Calculated properties

formula & space group & case & theory & remark & result \\
\hline
non-crystalline ZrO$_2$ & - & titanium interstitial (Ti$_{i}$) & HSE06 & this method failed its lab check; a learned potential made the glass & standard deviation of the (+4/+3) charge transition level above the VBM across sites 0.21 eV; standard deviation of the (+3/+2) charge transition level above the VBM across sites 0.28 eV; standard deviation of the (+2/+1) charge transition level above the VBM across sites 0.20 eV; standard deviation of the (+1/0) charge transition level above the VBM across sites 0.24 eV \\
YIrPdGe$_2$ & I$\bar{4}$m2 & - & r2SCAN & - & mean Y Bader volume 15.6 Å³; mean Ir Bader volume 21.9 Å³; mean Pd Bader volume 18.1 Å³; mean Ge Bader volume 16.8 Å³ \\
lanthanum diarsenide & P2$_1$/c & phosphorus replacing arsenic (PAs), 4e site at (0.46, 0.15, 0.67), most favorable growth conditions for the defect & r²SCAN+rVV10 with HSE06 band edges & - & midgap formation energy 0.09 eV \\
Ni2In-type MnPtGa & - & - & r²SCAN+D4 & - & enthalpy of formation -0.66 eV per atom \\
Cs$_5$GaBr$_6$ & C2/m & - & r²SCAN+rVV10 & - & VB1–VB2 splitting 0.74 eV \\
Er$_2$CoGe$_2$ & C2/m & - & r2SCAN & - & electric field gradient V$_{zz}$ at Co 3.57 ×10²¹ V/m²; (V$_{xx}$ − V$_{yy}$)/V$_{zz}$ at the Co site 0.70; magnitude of C$_Q$(Co) 36.3 MHz; position of the highest-frequency peak in the cobalt NQR spectrum 7.37 MHz \\
Sr2LuSbO6 & C2/m & - & r2SCAN & - & VB1–VB2 splitting 0.07 eV \\
La$_3$Rh$_2$Zn$_9$ & Immm & - & r2SCAN & - & 5d-projected electron count per La site in the occupied bands 2.9; mean energy of the filled lanthanum 5d states measured from the Fermi level -2.27 eV; 4f-projected electron count per La site in the occupied bands 0.2; mean energy of the filled lanthanum 4f states measured from the Fermi level -1.51 eV; 4d-projected electron count per Rh site in the occupied bands 8.7; mean energy of the filled rhodium 4d states measured from the Fermi level -2.21 eV \\
Lu$_2$Mn$_3$NiSi$_4$ & C222 & - & r2SCAN & doubtful & bulk modulus B$_0$ 127 GPa \\
CrO2F2 & P21/c & - & r²SCAN+rVV10 & - & isochoric specific heat capacity (298 K) 0.748 J/g·K \\
ordered In$_{0.5}$Al$_{0.5}$Sb & R3m & - & r2SCAN & - & mass per unit volume 4.960 g/cm³; mean distance to the closest neighbouring atom 2.725 angstrom; cell parameter a 4.498 angstrom; lattice parameter c 44.16 angstrom; average of the 4 shortest interatomic distances from the Al site 2.714 angstrom \\
ZnBeSe$_2$ & Cm & (010)-oriented surface, top layer ZnBeSe$_2$, then ZnBeSe$_2$ & r2SCAN & - & unoccupied surface-state position below the conduction band edge 0.23 eV; tensile surface stress τ averaged over in-plane directions 0.4 N/m \\